DFT results

HSE06 gives a complex of substitutional antimony and substitutional antimony in c-Si (remark: shallow levels aren't counted) a highest thermodynamically stable charge state of 2 e and a lowest stable q of 0 e.